Computed values

DFT-r2SCAN gives Mn3Pt (space group P63/mmc) a conventional cell volume (8 atoms) of 116.4 Å³ and a volume per atom of 14.55 Å³. r2SCAN+rVV10 predicts that Sr3Bi2Fe2O9 (space group Imm2) has a cell volume (32 atoms) of 469.1 Å³. DFT-r2SCAN gives hcp In (space group P63/mmc) a cell volume (2 atoms) of 53.07 Å³. MACE-MPA-0 (machine-learned potential) gives PtRu2 (space group I4/mmm) a conventional cell volume (6 atoms) of 87.43 Å³. DFT-r2SCAN gives PbSc4Se3 (space group I4/mmm) a cell volume of 351.8 Å³ and a number of atoms in the cell of 16. rev-vdW-DF2 gives ZnMoN2 (space group R3m) a volume of the conventional unit cell (hexagonal axes) of 126.2 Å³ and a number of atoms in the cell of 12. DFT-r2SCAN predicts that MgIn10O16 (space group R3m) has a cell volume V (hexagonal axes) of 1106 Å³ and a number of atoms in the cell of 81. SevenNet-0 (machine-learned potential) gives Cr3S4 (space group R-3) a unit cell volume (hexagonal axes) of 748.3 Å³ and a number of atoms in the cell of 42. DFT-r2SCAN predicts that VAs (space group I41md) has a volume of the unit cell (8 atoms) of 119.8 Å³. DFT-r2SCAN predicts that HfV3Pt4 (space group I4mm) has a unit cell volume (Z = 2) of 247.0 Å³. DFT-r2SCAN gives Sr4Bi2Se (space group I4/mmm) a volume of the unit cell (Z = 2) of 561.9 Å³. DFT-r2SCAN gives Pr2RhB10 (space group Pbam) a unit-cell volume of 277.9 Å³ and a number of formula units Z of 2. DFT-r2SCAN predicts that Ga2GeO5 (space group Pnnm) has a unit cell volume of 393.0 Å³, a number of atoms in the cell of 32 and a volume per atom of 12.28 Å³. DFT-PBE gives Co2SSe (space group P21/m) a cell volume V of 131.9 Å³ and a number of formula units Z of 2. DFT-PBEsol gives ordered Hf0.25Zr0.75Si0.5Ge0.5 (space group Pm) a cell volume (8 atoms) of 141.4 Å³. RPBE predicts that WC-type MoN (space group P-6m2) has a cell volume V (Z = 1) of 20.54 Å³ and a volume per atom of 10.27 Å³. DFT-PBEsol predicts that Sr3MoO6 (space group P21/c) has a unit cell volume of 288.6 Å³ and a number of formula units Z of 2. r2SCAN+rVV10 predicts that Rb2CrF5 (space group Pnma) has a unit cell volume (32 atoms) of 501.4 Å³. r2SCAN+U predicts that Sr2MoO4 (space group Pccn) has a unit-cell volume (Z = 4) of 405.4 Å³ and a volume per atom of 14.48 Å³. GFN1-xTB (tight binding) predicts that Co3Ni2Si10 (space group R-3m) has a conventional cell volume (hexagonal axes, 45 atoms) of 635.0 Å³ and a volume per atom of 14.11 Å³. DFT-PBEsol predicts that MgZr2Mo (space group P4/mmm) has a unit cell volume of 79.71 Å³, a number of formula units Z of 1 and a volume per atom of 19.93 Å³. DFT-PBE predicts that Ca(HF2)2 (space group I-42d) has a unit-cell volume (28 atoms) of 320.0 Å³. DFT-r2SCAN predicts that Bi4Ge3O12 (space group I-43d) has a unit cell volume of 1172 Å³ and a number of formula units Z of 4. r2SCAN+rVV10 predicts that KLuTe2 (space group P63/mmc) has a cell volume V (8 atoms) of 273.0 Å³ and a volume per atom of 34.13 Å³.